Computed values

apatite-type Ba10(PO4)6S by r²SCAN → strongest Raman line 928 cm-1, strongest Raman line percent of area 27, strongest Raman line efficiency 47 ×10⁻⁹ per cm per sr, total Raman efficiency 170 ×10⁻⁹ per cm per sr, mean electronic permittivity 2.98
V3Ni13Zn2 (Cmmm), (010) surface by r²SCAN → surface energy 1.76 J/m2
GaAl7O12 (R-3), (01-12) slab, outermost layer half a layer of O, subsurface 4 O and GaAl3, from the bulk band edges by r²SCAN → surface ionization energy 8.94 eV
HgSbAs (R3m), (0001) slab, outermost layer Sb, subsurface As and, on the other side, outermost layer Hg, subsurface As by r²SCAN+rVV10 → mean surface energy 0.23 J/m², mean tensile surface stress averaged over directions 0.6 N/m
Nb5Si3 (I4/mcm) by r²SCAN → electron phonon coupling lambda 0.31, three lowest branches share of lambda 7 %, superconducting temperature 0.00 K, superconducting temperature anisotropic 0.00 K, Sommerfeld coefficient with phonon enhancement 8.9 mJ/(K² mol of formula units), states of both spins at Fermi level 0.36 per eV per atom
Mg6MnAs2 (P3) by PBEsol+DMFT → largest lasting moment of a d shell in the paramagnet 3.304 μB, largest instantaneous moment of a d shell 3.418 μB
Ag4Cl2F3 (C2/c) by r²SCAN → largest spin moment within a sphere 0.22 μB
ThSc4Mg3 (P4/mmm) by r²SCAN → field gradient Vzz (Th) -24.5 ×10²¹ V/m², field gradient's asymmetry (Th) 0.00, quadrupole coupling size (Th) 1846 MHz, highest NQR line (Th) 554 MHz
UO3 (P6/mmm) by HISS → onset of strong absorption (10 per μm) 3.635 eV, reflectance at 589 nm 21.81 %, refractive index at 589 nm 2.752, extinction coefficient at 589 nm 0.000, refractive index at 193 nm 1.650, extinction coefficient at 193 nm 1.302
C7HClKNO4 (P21/c) by r²SCAN+rVV10 → distance to the next valence band 0.00 eV
ScRhIn (P-62m) by r²SCAN → bulk modulus 118 GPa
Ni2AsTe (P-6m2) by r²SCAN → colour CIELAB (L*) 84, colour CIELAB (a*) -4, colour CIELAB (b*) 17, colour CIELAB (C*) 17